Calculations on AlGa2Pt4Mg (R-3m, #166) with DFT (r2SCAN) yield a DOS at the Fermi level of 0.22 per eV per atom.